DFT (r2SCAN) run on ScRuSn [P4/nmm] finished: electric field gradient V_zz at Sc = -0.52 ×10²¹ V/m², electric field gradient asymmetry η at the scandium nucleus = 0.00, unsigned quadrupole coupling constant (QCC) of Sc = 2.76 MHz, max. NQR freq. (Sc) = 0.591 MHz, electric field gradient V_zz at Ru = 3.78 ×10²¹ V/m², electric field gradient asymmetry η at the ruthenium nucleus = 0.00
r2SCAN+rVV10 run on Rb2LiVS4 [Fddd] finished: electric field gradient V_zz at Rb = 1.84 ×10²¹ V/m², electric field gradient asymmetry η at the rubidium nucleus = 0.07, unsigned quadrupole coupling constant (QCC) of Rb = 5.94 MHz, max. NQR freq. (Rb) = 2.97 MHz, electric field gradient V_zz at Li = -0.052 ×10²¹ V/m², electric field gradient asymmetry η at the lithium nucleus = 0.44
r2SCAN+rVV10 run on GeSiTe₃ [P3̄1m] finished: electric field gradient V_zz at Te = 28.4 ×10²¹ V/m², electric field gradient asymmetry η at the tellurium nucleus = 0.34
DFT (r2SCAN) run on intermetallic V₃Ni [Pm3̄n] finished: electric field gradient V_zz at V = 3.38 ×10²¹ V/m², electric field gradient asymmetry η at the vanadium nucleus = 0.01, unsigned quadrupole coupling constant (QCC) of V = 4.25 MHz, max. NQR freq. (V) = 0.910 MHz, electric field gradient V_zz at Ni = 0.17 ×10²¹ V/m², electric field gradient asymmetry η at the nickel nucleus = 0.83
DFT (r2SCAN) run on Zr₄SbAsP₂ [P6̄m2] finished: electric field gradient V_zz at Sb = -4.65 ×10²¹ V/m², electric field gradient asymmetry η at the antimony nucleus = 0.00, unsigned quadrupole coupling constant (QCC) of Sb = 61.1 MHz, max. NQR freq. (Sb) = 18.3 MHz, electric field gradient V_zz at As = -1.51 ×10²¹ V/m², electric field gradient asymmetry η at the arsenic nucleus = 0.00
DFT (r2SCAN) run on intermetallic LuFe₂ [P6₃/mmc] finished: electric field gradient V_zz at Lu = -1.34 ×10²¹ V/m², electric field gradient asymmetry η at the lutetium nucleus = 0.00, unsigned quadrupole coupling constant (QCC) of Lu = 113 MHz, max. NQR freq. (Lu) = 24.3 MHz
DFT (r2SCAN) run on thulium ruthenium boride (Tm₂RuB₆) [Pbam] finished: electric field gradient V_zz at Ru = -3.13 ×10²¹ V/m², electric field gradient asymmetry η at the ruthenium nucleus = 0.09, unsigned quadrupole coupling constant (QCC) of Ru = 34.9 MHz, max. NQR freq. (Ru) = 10.4 MHz
r2SCAN+U+rVV10 run on Ti₃SeBr₄Cl₃ [P3] finished: electric field gradient V_zz at Ti = 6.92 ×10²¹ V/m², electric field gradient asymmetry η at the titanium nucleus = 0.35, unsigned quadrupole coupling constant (QCC) of Ti = 41.3 MHz, max. NQR freq. (Ti) = 8.75 MHz, electric field gradient V_zz at Se = -1.09 ×10²¹ V/m², electric field gradient asymmetry η at the selenium nucleus = 0.00